Simulation summary

Crystal	Symmetry	Method	Remark	Formation energy [eV/atom]
TiSnS3Se	Pm	DFT (LDA)	doubtful: it includes the strain energy of another functional's geometry	-0.81